Simulation summary

formula & method & remark & Cahill-Watson-Pohl minimum thermal conductivity at T = 300 K [W/m-K] & Cahill-Pohl lower limit to the thermal conductivity at high T [W/m-K] & longitudinal sound velocity [km s⁻¹] & transverse sound velocity [km s⁻¹] \\
\hline
amorphous In87W13 oxide & r2SCAN+rVV10 & a learned potential made the glass & 0.83 & 0.91 & 4.60 & 2.32 \\